First-principles data

- Pt8Pd (I4/mmm): EAM (force field) elastic constant C44 78.87 GPa, Poisson's ratio (Hill average) 0.396, longitudinal speed of sound in a polycrystal 4.237 km/s, transverse speed of sound in a polycrystal 1.759 km/s, elastic Debye temperature 240.3 K
- AlRu6Si (P4/mmm): PET-OMat-S (machine-learned potential) elastic constant C44 67.94 GPa, Poisson's ratio (Hill average) 0.403, longitudinal speed of sound in a polycrystal 5.444 km/s, transverse speed of sound in a polycrystal 2.195 km/s, elastic Debye temperature 308.6 K
- Ca3Sb2S4Te2 (R-3m): MACE-MPA-0+D3(BJ) (machine-learned potential) elastic constant C44 30.04 GPa, Poisson's ratio (Hill average) 0.252
- half-Heusler TiNiGe (F-43m): LDA elastic constant C44 105.1 GPa, Poisson's ratio (Hill average) 0.268, longitudinal speed of sound in a polycrystal 6.567 km/s, transverse speed of sound in a polycrystal 3.696 km/s, elastic Debye temperature 507.1 K
- In3LiP2Se2 (P-4m2): MACE-MPA-0 (machine-learned potential) elastic constant C44 24.63 GPa, Poisson's ratio (Hill average) 0.296, longitudinal speed of sound in a polycrystal 3.900 km/s, transverse speed of sound in a polycrystal 2.101 km/s, elastic Debye temperature 233.4 K
- CuRhZrSc (F-43m): HSE elastic constant C44 46.51 GPa, Poisson's ratio (Hill average) 0.353, longitudinal speed of sound in a polycrystal 5.164 km/s, transverse speed of sound in a polycrystal 2.459 km/s, elastic Debye temperature 318.7 K
- Co7Zr (Fm-3m): GGA-PBEsol elastic constant C44 125.2 GPa, largest spin moment on one atom 1.599 μB, Poisson's ratio (Hill average) 0.317, longitudinal speed of sound in a polycrystal 5.803 km/s, transverse speed of sound in a polycrystal 3.001 km/s, elastic Debye temperature 444.0 K
- Nb3Hf (Fm-3m): GGA-PBEsol elastic constant C44 24.51 GPa, Drude plasma energy (mean over directions) 7.880 eV, resistivity times mean free path, ρλ (mean over directions) 4.224 10⁻¹⁶ Ω m², Poisson's ratio (Hill average) 0.413, longitudinal speed of sound in a polycrystal 4.378 km/s, transverse speed of sound in a polycrystal 1.686 km/s
- Ti2NbZn (Fm-3m): GGA-PBEsol elastic constant C44 61.27 GPa, Drude plasma energy (mean over directions) 3.986 eV, resistivity times mean free path, ρλ (mean over directions) 10.21 10⁻¹⁶ Ω m², Poisson's ratio (Hill average) 0.368, longitudinal speed of sound in a polycrystal 5.330 km/s, transverse speed of sound in a polycrystal 2.438 km/s
- MnMgF6 (P312): MACE-MPA-0 (machine-learned potential) elastic constant C44 47.06 GPa, Poisson's ratio (Hill average) 0.220, longitudinal speed of sound in a polycrystal 5.541 km/s, transverse speed of sound in a polycrystal 3.318 km/s, elastic Debye temperature 476.1 K
- Ni2Fe3 (P-3m1): PET-OMat-S (machine-learned potential) elastic constant C44 17.99 GPa, Poisson's ratio (Hill average) 0.428, longitudinal speed of sound in a polycrystal 4.896 km/s, transverse speed of sound in a polycrystal 1.735 km/s, elastic Debye temperature 250.7 K
- Ca2Y6Ga3Si (I4mm): SevenNet-l3i5 (machine-learned potential) (remark: doubtful: it relaxed to a cell whose proportions differ from the given one's by over 8%) elastic constant C44 17.84 GPa, Poisson's ratio (Hill average) 0.341, longitudinal speed of sound in a polycrystal 3.813 km/s, transverse speed of sound in a polycrystal 1.873 km/s, elastic Debye temperature 208.8 K